First-principles data

With DFT (r2SCAN), we obtain for hafnium zirconium carbide (HfZr2C) (space group R3m, No. 160) a volume of the conventional unit cell (hexagonal axes, Z = 24) of 1783 Å³ and a volume per atom of 18.57 Å³. With PET-OMat-S (machine-learned potential), we obtain for rock-salt SrS (space group Fm-3m) a volume of the conventional unit cell of 222.8 Å³ and a number of atoms in the cell of 8. Calculations on TiSn2SiO8 (space group P3m1, No. 156) with DFT (r2SCAN) yield a volume of the conventional unit cell of 291.7 Å³ and a number of formula units Z of 1. Calculations on MgHgCu (space group Imma) with DFT (LDA) yield a volume of the conventional unit cell of 204.8 Å³, a number of atoms in the cell of 12 and a volume per atom of 17.07 Å³. Calculations on TaTiC2 (space group P4/mmm) with PET-OMat-S (machine-learned potential) yield a volume of the conventional unit cell of 43.00 Å³ and a number of atoms in the cell of 4. With DFT (LDA), we obtain for NbReS2Se2 (space group P3m1, No. 156) a volume of the conventional unit cell of 110.8 Å³ and a number of formula units Z of 1. Calculations on Zr3Ti2Zn (space group P4/mmm) with HISS yield a volume of the conventional unit cell of 120.0 Å³ and a number of atoms in the cell of 6. Calculations on barium yttrium hafnium telluride (BaY2Hf4Te12) (space group C2/m, No. 12) with DFT (r2SCAN) yield a volume of the conventional unit cell (38 atoms) of 1382 Å³ and a volume per atom of 36.37 Å³. Calculations on ZrAgZn2 intermetallic (space group Fm-3m, No. 225) with DFT (r2SCAN) yield a volume of the conventional unit cell (16 atoms) of 265.8 Å³. With MACE-MPA-0 (machine-learned potential), we obtain for magnesium cadmium zinc oxide (Mg2CdZn3O6) (space group R3, No. 146) a volume of the conventional unit cell (hexagonal axes, 36 atoms) of 466.9 Å³. Calculations on Tl2SnGeCl6 (space group Pm, No. 6) with DFT (LDA) yield a volume of the conventional unit cell of 264.3 Å³ and a number of formula units Z of 1. With DFT (r2SCAN), we obtain for PdGaAl (space group R-3m) a volume of the conventional unit cell (hexagonal axes, Z = 6) of 308.7 Å³.